formula; space group; system; theory; result
TiOF; P4/mmm; wavelength: 633, thickness: 10; r²SCAN; polarization-dependent reflectance difference (633 nm) 61 points
LiMg4Cu4Ge4; P-43m; wavelength: 633, thickness: 10; GGA-PBEsol; polarization-dependent reflectance difference (633 nm) 0 points
SrCaAg; No. 14; -; r²SCAN; "polarization-dependent reflectance difference (633 nm) 6 points; mean imaginary relative permittivity ε″ due to interband transitions in the 800–2500 nm range 31.5; mean absorption cross section per unit volume of a small sphere in water at wavelengths from 700 to 1350 nm 5.1 μm² per μm³; mean absorption cross section per unit volume of a small sphere in water at wavelengths from 400 to 700 nm 64.7 μm² per μm³"